DFT results

Within r2SCAN meta-GGA, MnCo₄Al₅(001) (P4/mmm, no. 123) (Al termination above Co, Al, Co, Al, Co, Al and Co and, on the other side, Mn termination above Al) is found to have an avg. surface energy γs of 1.86 J/m² and an isotropic part of the mean tensile surface stress of 1.5 N/m. Within r2SCAN meta-GGA, the (116) surface of Sr2Cr3As2O2 (I4/mmm) (ending in half a plane of Sr2O2 over Cr2.5As2 (out of Cr3As2) and Sr2O2 and, on the other side, ending in 0.5 Cr (out of Cr3As2) over half a plane of Sr2O2 and Cr3As2) is found to have an avg. surface energy γs of 1.23 J/m² and an isotropic part of the mean tensile surface stress of 0.2 N/m. Within r2SCAN meta-GGA, Mg₂Cu(001) (Fddd, no. 70) (Mg termination above 2 Cu and, on the other side, 2 Mg termination above Mg) is found to have an avg. surface energy γs of 1.08 J/m² and an isotropic part of the mean tensile surface stress of 0.5 N/m. Ruddlesden-Popper Sr₂FeO₄(101) (FeO termination above O and, on the other side, O termination above Sr) was studied in r2SCAN meta-GGA, where its avg. surface energy γs equals 1.39 J/m² and its isotropic part of the mean tensile surface stress equals 0.2 N/m. YIr₃Ga₂(10-10) (P6/mmm, no. 191) (YIr termination above Ga and, on the other side, Ga termination above 2 Ir) was studied in r2SCAN meta-GGA, where its avg. surface energy γs equals 1.90 J/m² and its isotropic part of the mean tensile surface stress equals 0.8 N/m. The (101) surface of Ag2ZnFeF7 (Imma) (ending in 2 F over 2 F and AgZn2Fe and, on the other side, ending in 2 F over F) was studied in r2SCAN+U, where its avg. surface energy γs equals 0.65 J/m², its offset of the empty surface band minimum below the bulk CBM equals 0.15 eV and its isotropic part of the mean tensile surface stress equals 0.4 N/m. Within r2SCAN meta-GGA, the (10-14) surface of AgMn3Cr8S16 (R3m) (ending in Mn (out of AgMn) over 4 S and 4 Cr and, on the other side, ending in Ag (out of AgMn) over 4 S and Cr4S4) is found to have an avg. surface energy γs of 0.76 J/m² and an isotropic part of the mean tensile surface stress of 0.0 N/m. Fe₃S(101) (I-4, no. 82) (Fe termination above Fe, Fe and S) was studied in r2SCAN meta-GGA, where its avg. surface energy γs equals 0.59 J/m² and its isotropic part of the mean tensile surface stress equals 1.3 N/m.